Calculated properties

crystal  space group  case  theory  result
rhombohedral Sn3TeSe5  R3  ε_biax = +1.5% in the (0001) plane  optPBE-vdW  min. optical phonon freq. at Γ (imag. as negative) 51.63 cm⁻¹
tetragonal RhZnCuF6  P4_2nm  -  r2SCAN  phonon cut-off frequency ν_max 531 cm⁻¹; average phonon wavenumber 252 cm⁻¹; equivalent Debye temperature for the first phonon frequency moment 483 K; largest phonon band gap 19 cm⁻¹; vibrational zero-point energy 46.8 meV per atom; specific heat at constant volume at 298 K 0.563 J/g·K
tetragonal SnNi6Cr  P4/mmm  Mn_Cr, sublattice concentration 1/4  r²SCAN+rVV10  largest atomic spin magnetic moment 3.685 μB
monoclinic Cu2SiSe3(010)/cubic ScNiBi(110)  -  -  r²SCAN+rVV10  W_sep 1.35 J/m2; shortest interfacial contact distance 2.17 Å; interfacial dipole shift 0.92 eV